- tetragonal intermetallic MgZrIr2 (space group P4/mmm, no. 123): r2SCAN meta-GGA average Bader charge of Mg 1.62 e, average Bader charge of Zr 1.76 e, average Bader charge of Ir -1.69 e
- Mn3Al10 (space group P63/mmc): r2SCAN meta-GGA average Bader charge of Mn -2.09 e, average Bader charge of Al 0.63 e
- trigonal barium copper zinc phosphide (Ba3Cu2Zn2P4) (space group P-3m1, no. 164): r2SCAN meta-GGA average Bader charge of Ba 1.30 e, average Bader charge of Cu -0.01 e, average Bader charge of Zn 0.62 e, average Bader charge of P -1.29 e
- tetragonal barium cerium oxide (Ba4Ce3O10) (space group I4/mmm, no. 139): r2SCAN meta-GGA average Bader charge of Ba 1.58 e, average Bader charge of Ce 2.30 e, average Bader charge of O -1.32 e
- Na3Np2VSe6 (space group C2/m): r2SCAN meta-GGA average Bader charge of Na 0.86 e, average Bader charge of Np 1.84 e, average Bader charge of V 1.31 e, average Bader charge of Se -1.26 e
- monoclinic francium thallium bromide (Fr2Tl3Br5) (space group C2/m, no. 12): r2SCAN+rVV10 average Bader charge of Fr 0.85 e, average Bader charge of Tl 0.66 e, average Bader charge of Br -0.73 e
- rhombohedral rubidium cerium thorium selenide (Rb3Ce3ThSe8) (space group R-3m, no. 166): r2SCAN+rVV10 average Bader charge of Rb 0.80 e, average Bader charge of Ce 1.82 e, average Bader charge of Th 2.24 e, average Bader charge of Se -1.27 e